Fe2ScSi3 (space group I4/mmm, No. 139) | PBE | total spin moment: 0.00 μB per formula unit
NiMn3Y2Si4 (space group P-4m2, No. 115) | PBEsol+SOC (remark: another spin order may be lower) | total spin moment: 3.35 μB per formula unit